DFT results

| Formula | Space group | Case | Functional | Remark | Result |
|---|---|---|---|---|---|
| fcc Al(111) on a hexagonal Pd2Si(11-21) substrate | - | - | r²SCAN+rVV10 | - | W_sep 2.61 J m⁻²; minimum distance across the interface d_min 2.49 angstrom; contact potential difference Φ(Al) − Φ(Pd2Si) -1.01 eV |
| TaNi5Cu2 | I4/mmm | - | r2SCAN meta-GGA | - | n(Ta 5d) per atom summed over filled states 4.1; occupied Ta 5d band center relative to the Fermi level -3.56 eV; n(Ni 3d) per atom summed over filled states 8.9; occupied Ni 3d band center relative to the Fermi level -2.02 eV; n(Cu 3d) per atom summed over filled states 9.8; occupied Cu 3d band center relative to the Fermi level -2.89 eV |
| Sc3PtGa5 | P-62m | neutral Sc vacancy, 27-atom cell, from the pure elements | HSE06 hybrid DFT | doubtful: it includes the strain energy of another functional's geometry | energy of formation 3.5 eV |
| Dy4Te3S4 | C2/m | - | r²SCAN+rVV10 | 4f levels left out | linear pressure coefficient of Eg -40.0 meV/GPa; theoretical slope of Eg versus the natural logarithm of volume 2.34 eV; theoretical rate of change of the minimum vertical gap with the natural logarithm of volume 2.11 eV; hydrostatic bulk modulus 58.5 GPa |
| Ca3Si5 | Fdd2, No. 43 | - | HSE06 hybrid DFT | - | theoretical energy band gap 0.0 eV |
| Ca4Ta2O9 | P2_1/c, No. 14 | - | r2SCAN meta-GGA | - | energy above the convex hull 0.0 meV per atom; E_coh per atom 6.66 eV atom⁻¹; density ρ 5.79 g/cm³; SOC-corrected formation energy -3.341 eV atom⁻¹ |
| K2MoO4 | C2/m | (001) surface, ending in O over O and K | r2SCAN meta-GGA | - | surface energy γ 0.2 J m⁻² |
| hexagonal perovskite Ba5Nb4O15(0001)/cubic Ba2MgWO6(111) interface | - | - | r²SCAN+rVV10 with HSE06 band edges | - | valence band discontinuity ΔEv (positive if higher in Ba5Nb4O15) -1.13 eV; conduction band discontinuity ΔEc (positive if higher in Ba5Nb4O15) -1.31 eV |